{"formula": "Co6RhPd", "sg": "Fm-3m", "case": "double counting: fixed, bands: r2scan, kelvin: 600", "xc": "r2SCAN+DMFT at 600 K with a fixed double counting", "magnetic ions' share of the states at the poorer edge of the gap by DMFT, taken as 0 if there is no gap or a wide band sets it [%]": 0.00}
{"formula": "lithium cuprate", "sg": "Immm, #71", "case": "double counting: following, bands: pbesol, kelvin: 600", "xc": "PBEsol+DMFT at 600 K", "magnetic ions' share of the states at the poorer edge of the gap by DMFT, taken as 0 if there is no gap or a wide band sets it [%]": 34}
{"formula": "MnIr₃", "sg": "P6₃/mmc, #194", "xc": "r2SCAN+DMFT at 600 K with a fixed double counting", "magnetic ions' share of the states at the poorer edge of the gap by DMFT, taken as 0 if there is no gap or a wide band sets it [%]": 0.00}
{"formula": "HfMn₄P₂", "sg": "P4₂/mnm, #136", "case": "u: 6.7, j: 0.82, double counting: fixed, bands: r2scan, kelvin: 600", "xc": "r2SCAN+DMFT at 600 K with U = 6.7 eV, J = 0.82 eV and a fixed double counting", "magnetic ions' share of the states at the poorer edge of the gap by DMFT, taken as 0 if there is no gap or a wide band sets it [%]": 0.00}
{"formula": "FeIr3", "sg": "Pm-3m", "case": "u: 6.8, j: 0.88, double counting: fixed, bands: r2scan, kelvin: 600", "xc": "r2SCAN+DMFT at 600 K with U = 6.8 eV, J = 0.88 eV and a fixed double counting", "magnetic ions' share of the states at the poorer edge of the gap by DMFT, taken as 0 if there is no gap or a wide band sets it [%]": 0.00}
{"formula": "K₃Ca₂Ni₄Fe₂O₁₆", "sg": "P3̄m1, #164", "case": "double counting: following, bands: r2scan, kelvin: 600", "xc": "r2SCAN+DMFT at 600 K", "magnetic ions' share of the states at the poorer edge of the gap by DMFT, taken as 0 if there is no gap or a wide band sets it [%]": 0.00}
{"formula": "TiMn₂ Laves phase", "case": "double counting: fixed, bands: pbesol, kelvin: 600", "xc": "PBEsol+DMFT at 600 K with a fixed double counting", "magnetic ions' share of the states at the poorer edge of the gap by DMFT, taken as 0 if there is no gap or a wide band sets it [%]": 0.00, "mean lasting moment of the Mn atoms by DMFT [μB]": 0.94}
{"formula": "spinel cadmium chromium sulfide", "sg": "Fd3̄m, #227", "case": "double counting: fixed, bands: pbesol, kelvin: 600", "xc": "PBEsol+DMFT at 600 K with a fixed double counting", "magnetic ions' share of the states at the poorer edge of the gap by DMFT, taken as 0 if there is no gap or a wide band sets it [%]": 53, "mean lasting moment of the Cr atoms by DMFT [μB]": 3.15}
{"formula": "Gd₂CrNiSi₄", "sg": "Pmmn, #59", "case": "double counting: fixed, bands: r2scan, kelvin: 600", "xc": "r2SCAN+DMFT at 600 K with a fixed double counting", "magnetic ions' share of the states at the poorer edge of the gap by DMFT, taken as 0 if there is no gap or a wide band sets it [%]": 0.00}
{"formula": "ordered Ti₃Cr₃Ge₁.₅Si₀.₅Sb", "sg": "P31m, #157", "xc": "PBEsol+DMFT at 600 K with a fixed double counting", "magnetic ions' share of the states at the poorer edge of the gap by DMFT, taken as 0 if there is no gap or a wide band sets it [%]": 0.00}
{"formula": "AgCu₂O₄", "sg": "I4₁/a, #88", "case": "double counting: following, bands: r2scan, kelvin: 600", "xc": "r2SCAN+DMFT at 600 K", "magnetic ions' share of the states at the poorer edge of the gap by DMFT, taken as 0 if there is no gap or a wide band sets it [%]": 0.00}
{"formula": "MoFeBe", "sg": "Imma, #74", "case": "double counting: fixed, bands: r2scan, kelvin: 600", "xc": "r2SCAN+DMFT at 600 K with a fixed double counting", "magnetic ions' share of the states at the poorer edge of the gap by DMFT, taken as 0 if there is no gap or a wide band sets it [%]": 0.00}